With LDA, we obtain for Al3V3N8 (P-6) a volume of the unit cell of 170.3 Å³, a number of atoms in the cell of 14 and a volume per atom of 12.17 Å³.